Q: What does PBEsol give for cubic UPdZn4 (F-43m)?
A: The unit cell volume (24 atoms) is 390.6 Å³.

Task: estimate the HSE06 result for orthorhombic Li3PSe4 (Pmn2_1).
Answer: unit cell volume (16 atoms) 371.1 Å³ and volume per atom 23.19 Å³

Task: estimate the PET-OMAD-S (machine-learned potential) result for tetragonal CaRu2BPb2 (P4/mmm).
Answer: unit cell volume (6 atoms) 115.3 Å³

Task: estimate the PBEsol result for monoclinic MgHg3S4 (C2/m).
Answer: unit cell volume 331.0 Å³ and number of formula units Z 2

Q: What does PBEsol give for rhombohedral SrAl2ZrO6 (R32)?
A: The unit cell volume (hexagonal axes) is 305.6 Å³ and the number of formula units Z is 3.

Q: What does r2SCAN give for tetragonal Tb2Ni2Sn (P4/mbm)?
A: The unit cell volume is 197.3 Å³, the number of formula units Z is 2 and the volume per atom is 19.73 Å³.

Task: estimate the PET-MAD-S 1.6 (machine-learned potential) result for orthorhombic RaMg2S2O (Immm).
Answer: unit cell volume 254.3 Å³, number of formula units Z 2 and volume per atom 21.19 Å³

Task: estimate the r2SCAN+SOC result for hexagonal Ti6GaSi (P-6m2).
Answer: unit cell volume 126.4 Å³ and number of formula units Z 1

Task: estimate the r2SCAN+rVV10 result for BN (Fmm2).
Answer: unit cell volume 71.20 Å³ and number of atoms in the cell 8

Task: estimate the PW91 result for TiSe (P-6m2).
Answer: unit cell volume 35.37 Å³ and number of atoms in the cell 2

Q: What does r2SCAN give for Pt2Au3 (R-3m)?
A: The unit cell volume (hexagonal axes) is 248.4 Å³ and the number of formula units Z is 3.

Q: What does r2SCAN+U give for tetragonal BiCoO3 (P4mm)?
A: The unit cell volume is 66.00 Å³ and the number of atoms in the cell is 5.

Task: estimate the PBE result for trigonal Gd7P3Se6 (P-31m).
Answer: unit cell volume 443.4 Å³ and number of atoms in the cell 16

Task: estimate the PBEsol result for monoclinic Ge2Sb2Se5 (Cm).
Answer: unit cell volume (18 atoms) 453.3 Å³

Q: What does PBE give for CdHg4Se5 (I-4m2)?
A: The unit cell volume is 612.8 Å³ and the number of formula units Z is 2.

Q: What does r2SCAN+rVV10 give for monoclinic Cs2Te2S (P2_1)?
A: The unit cell volume is 403.9 Å³, the number of atoms in the cell is 10 and the volume per atom is 40.39 Å³.

Task: estimate the PET-OMat-S (machine-learned potential) result for cubic MnGa2Al (Fm-3m) (remark: not the ground state).
Answer: unit cell volume 265.5 Å³ and number of atoms in the cell 16

Q: What does r2SCAN give for orthorhombic SrCaGa4O8 (Imm2)?
A: The unit cell volume is 378.0 Å³ and the number of atoms in the cell is 28.

Task: estimate the r2SCAN result for monoclinic Ga4AlIn3As6Sb2 (Cm).
Answer: unit cell volume (32 atoms) 844.0 Å³

Task: estimate the r2SCAN result for monoclinic Hf4PdIn (P2/m).
Answer: unit cell volume 124.4 Å³, number of formula units Z 1 and volume per atom 20.73 Å³

Q: What does OFR2 give for CsCl-type RhIn (Pm-3m)?
A: The unit cell volume (2 atoms) is 32.51 Å³ and the volume per atom is 16.26 Å³.

Task: estimate the vdW-DF result for HfSn2S6 (R-3).
Answer: unit cell volume (hexagonal axes) 693.8 Å³, number of atoms in the cell 27 and volume per atom 25.70 Å³

Task: estimate the PBEsol result for monoclinic CsAsF4 (C2).
Answer: unit cell volume (12 atoms) 251.9 Å³

Task: estimate the PET-OMat-S+D3(BJ) (machine-learned potential) result for orthorhombic LiCuAg2Cl4 (Pmm2).
Answer: unit cell volume (8 atoms) 178.0 Å³